Calculated properties

Au₂Zr [I4/mmm] by PBE+D3 → magnetic moment per formula unit 0.00 μB
ZnNdAsO [P4/nmm] by PBEsol+SOC (remark: other calculations of this phase find no net moment) → magnetic moment per formula unit 2.95 μB